Calculated properties

LDA, for one domain at 0 K run on TiPbO₃ (P4mm, #99) finished: magnitude of the longitudinal piezoelectric coefficient d_33 along c = 84.9 pC/N